Calculations on Pb4C3Ge in Amm2 with r²SCAN yield a volume of the unit cell of 350.9 Å³ and a number of atoms in the cell of 16.

Calculations on CaZrN2 in I41/amd, #141 with r²SCAN yield a volume of the unit cell (Z = 4) of 210.2 Å³.

Calculations on Mo3Sb in Pm-3n with r²SCAN yield a unit cell volume of 132.0 Å³ and a number of formula units Z of 2.

Calculations on CoCmO3 in R-3c with r2SCAN+U yield a volume of the unit cell (hexagonal axes, 30 atoms) of 322.8 Å³.

Calculations on AlTaO4 in C2/m with PBEsol yield a unit cell volume of 282.6 Å³, a number of atoms in the cell of 24 and a volume per atom of 11.77 Å³.

With PBEsol, we obtain for Pd4In3Sn3 in Pm, #6 a unit cell volume of 402.9 Å³ and a number of formula units Z of 2.

Calculations on Nb2Pt2Ag3Pd5 in Cm, #8 with r²SCAN yield a cell volume (24 atoms) of 379.6 Å³.

Calculations on BaTcSi in P4/nmm, #129 with optB86b-vdW yield a unit cell volume (6 atoms) of 145.8 Å³ and a volume per atom of 24.30 Å³.

With EAM (force field), we obtain for L12 PdCu3 a cell volume (4 atoms) of 50.67 Å³.

With HSE06, we obtain for Ba6Bi3IBr2 in C2/m, #12 a volume of the unit cell of 1085 Å³ and a number of atoms in the cell of 24.

With r²SCAN, we obtain for LiIn2SbO6 in Pc, #7 a cell volume V of 241.0 Å³ and a number of atoms in the cell of 20.

Calculations on samarium aluminate in Pnma, #62 with HSE06 yield a volume of the conventional unit cell (20 atoms) of 208.4 Å³.